Calculated properties

[r²SCAN+rVV10] C16H14CuI2N2O5 [#2]: magnetic moment = 1.00 μB/formula unit
[r²SCAN+rVV10] AlHf6P2 [#174]: magnetic moment = 0.00 μB per formula unit
[LDA+U] MnO8Pb3 [#166] (remark: another spin order may be lower): total spin moment = 3.00 μB per formula unit
[revPBE] barium iron tantalate [#123] (remark: other calculations of this phase find no net moment): magnetic moment = 4.30 μB/formula unit
[DFT-PBE] ClMnO3Sr2 [#129]: total spin moment per formula unit = 4.00 μB
[PBE0] copper(II) metaarsenite [#135]: net moment per formula unit = 1.00 μB
[DFT (r2SCAN)] Ga4O9Sr3 [#2]: net moment per formula unit = 0.00 μB
[DFT (r2SCAN)] MnNiO6Sr2 [#225]: net moment = 3.8 μB/formula unit
[hybrid DFT (HSE06)] NbTi2 [#227] (remark: another spin order may be lower): net moment per formula unit = 2.52 μB
[DFT (r2SCAN)] GdFeNi2 [Cm]: net moment = 4.25 μB/formula unit
[r²SCAN+rVV10] Au5MoP4 [#2]: net magnetic moment = 0.00 μB per formula unit
[DFT-PBE] Al4CoNiRh2 [#123]: total magnetic moment per formula unit = 0.14 μB
[DFT (r2SCAN)] YNi2Au3 [Imm2]: total magnetic moment = 0.00 μB per formula unit
[r²SCAN+U] Cr2LiO4 [#91]: magnetic moment per formula unit = 5.00 μB
[MGGAC] CrNi5 [#65]: magnetic moment = 4.98 μB per formula unit
[DFT (r2SCAN)] V4Os2BeSi [P1]: total spin moment = 0.00 μB per formula unit
[r²SCAN+U] NaV6O11 [Cmc21]: total magnetic moment = 9.0 μB/formula unit
[DFT (r2SCAN)] Hf3MnO [#221] (remark: another spin order may be lower): magnetic moment = 2.77 μB per formula unit
[DFT (LDA)] LiO4V2 spinel: magnetic moment = 1.89 μB per formula unit
[DFT (r2SCAN)] O6Sn3W [#148]: net moment per formula unit = 0.00 μB
[DFT (r2SCAN)] La3Si4 [#71] (remark: the magnetic order is undecided): magnetic moment per formula unit = 0.61 μB
[r²SCAN+rVV10] FO2Re [#123]: magnetic moment = 0.00 μB per formula unit
[DFT-PBEsol] Ir6MnRu [#123]: total magnetic moment per formula unit = 0.00 Bohr magnetons
[MS2] Ni3Cu [P4/mmm] (remark: other calculations of this phase find no net moment): magnetic moment = 1.88 μB per formula unit
[r²SCAN+U+rVV10] NH4VO(PO4)·H2O [#4]: net magnetic moment = 1.00 μB per formula unit
[DFT (r2SCAN)] AgNi5 [#65] (remark: another spin order may be lower): net moment per formula unit = 3.48 μB
[DFT (r2SCAN)] AlKP4Si2 [#119]: total magnetic moment = 0.00 μB/formula unit
[r²SCAN+rVV10] Mn3Nb2Sn [#166] (remark: another spin order may be lower): magnetic moment per formula unit = 5.60 μB
[DFT (r2SCAN)] GdPt3 [#221]: magnetic moment = 0.00 μB per formula unit
[DFT (r2SCAN)] La3W2N7 [Fmm2]: net moment per formula unit = 0.00 μB
[DFT (r2SCAN)] BLiY [#63]: total spin moment = 0.00 μB/formula unit
[DFT (LDA)] MgO4Ru [#141]: total magnetic moment = 0.00 μB/formula unit